Computed values

Y2ScRu (Imm2) | r2SCAN meta-GGA | electrons per atom (filled shells, Y 4d) 2.1 | band centre from the Fermi level (filled shells, Y 4d) -1.45 eV | electrons per atom (filled shells, Sc 3d) 1.8 | band centre from the Fermi level (filled shells, Sc 3d) -1.32 eV | electrons per atom (filled shells, Ru 4d) 7.5 | band centre from the Fermi level (filled shells, Ru 4d) -1.92 eV
zirconium cobalt silicide Zr3Co2Si4 (C2/m) | r2SCAN meta-GGA | electrons per atom (filled shells, Zr 4d) 3.2 | band centre from the Fermi level (filled shells, Zr 4d) -2.73 eV | electrons per atom (filled shells, Co 3d) 8.0 | band centre from the Fermi level (filled shells, Co 3d) -2.37 eV | electrons per atom (filled shells, Si 3p) 3.0 | band centre from the Fermi level (filled shells, Si 3p) -3.90 eV
calcium gold scandium selenide CaAuScSe3 (P2_1/m) | r2SCAN meta-GGA | electrons per atom (filled shells, Au 5d) 9.6 | band centre from the Fermi level (filled shells, Au 5d) -4.59 eV | electrons per atom (filled shells, Sc 3d) 1.7 | electrons per atom (filled shells, Se 4p) 4.9 | band centre from the Fermi level (filled shells, Se 4p) -3.21 eV
sodium lithium scandium bromide NaLi2ScBr6 (C2) | r²SCAN+rVV10 | electrons per atom (filled shells, Sc 3d) 1.5 | electrons per atom (filled shells, Br 4p) 5.6 | band centre from the valence band top (filled shells, Br 4p) -1.33 eV
TaVCrRu intermetallic (P4mm) | r2SCAN meta-GGA | electrons per atom (filled shells, Ru 4d) 7.3 | band centre from the Fermi level (filled shells, Ru 4d) -3.34 eV
C7H13IO5 (C2) | r²SCAN+rVV10 | electrons per atom (filled shells, C 2p) 2.7 | band centre from the valence band top (filled shells, C 2p) -5.17 eV | electrons per atom (filled shells, H 1s) 0.6 | band centre from the valence band top (filled shells, H 1s) -5.77 eV | electrons per atom (filled shells, O 2p) 4.7 | band centre from the valence band top (filled shells, O 2p) -3.95 eV
Mg(HSO4)2 (P2_1/c) | r2SCAN meta-GGA | electrons per atom (filled shells, H 1s) 0.4 | band centre from the valence band top (filled shells, H 1s) -8.17 eV | electrons per atom (filled shells, S 3p) 1.3 | band centre from the valence band top (filled shells, S 3p) -6.32 eV | electrons per atom (filled shells, O 2p) 4.9 | band centre from the valence band top (filled shells, O 2p) -3.04 eV
cesium tungsten fluoride Cs4WF10 (I4) | r2SCAN meta-GGA | electrons per atom (filled shells, Cs 5p) 5.9 | band centre from the valence band top (filled shells, Cs 5p) -5.34 eV | electrons per atom (filled shells, W 5d) 2.6 | band centre from the valence band top (filled shells, W 5d) -5.85 eV | electrons per atom (filled shells, F 2p) 5.6 | band centre from the valence band top (filled shells, F 2p) -2.75 eV
MnTi(BO3)2 (R-3) | r²SCAN+U | electrons per atom (filled shells, O 2p) 5.0 | band centre from the valence band top (filled shells, O 2p) -4.06 eV
zirconium titanium selenide Zr3TiSe8 (R-3m) | r²SCAN+rVV10 | electrons per atom (filled shells, Zr 4d) 2.7 | electrons per atom (filled shells, Ti 3d) 2.6 | band centre from the valence band top (filled shells, Ti 3d) -2.81 eV | electrons per atom (filled shells, Se 4p) 4.5 | band centre from the valence band top (filled shells, Se 4p) -2.62 eV
niobium rhodium iridium germanide Nb2RhIrGe2 (Pm) | r2SCAN meta-GGA | electrons per atom (filled shells, Ge 4s) 1.4 | band centre from the valence band top (filled shells, Ge 4s) -8.82 eV | electrons per atom (filled shells, Ge 4p) 3.0 | band centre from the valence band top (filled shells, Ge 4p) -2.92 eV
C13H16N4OS (P-1) | r²SCAN+rVV10 | electrons per atom (filled shells, N 2p) 3.1 | band centre from the valence band top (filled shells, N 2p) -5.35 eV | electrons per atom (filled shells, S 3p) 4.4 | band centre from the valence band top (filled shells, S 3p) -1.40 eV
Pd5Pt6Al intermetallic (Immm) | r2SCAN meta-GGA | electrons per atom (filled shells, Pd 4d) 9.2 | band centre from the Fermi level (filled shells, Pd 4d) -2.84 eV | electrons per atom (filled shells, Pt 5d) 9.0 | band centre from the Fermi level (filled shells, Pt 5d) -3.20 eV | electrons per atom (filled shells, Al 3p) 2.1 | band centre from the Fermi level (filled shells, Al 3p) -4.68 eV
strontium calcium phosphide SrCaP2 (P-62m) | r²SCAN+rVV10 | electrons per atom (filled shells, P 3p) 4.5 | band centre from the valence band top (filled shells, P 3p) -2.39 eV
LaNiC2 (Cc) | r2SCAN meta-GGA | electrons per atom (filled shells, C 2p) 3.1 | band centre from the Fermi level (filled shells, C 2p) -5.43 eV
NASICON-type AgSn2(PO4)3 | r2SCAN meta-GGA | electrons per atom (filled shells, P 3p) 1.0 | band centre from the valence band top (filled shells, P 3p) -6.02 eV | electrons per atom (filled shells, O 2p) 5.1 | band centre from the valence band top (filled shells, O 2p) -3.72 eV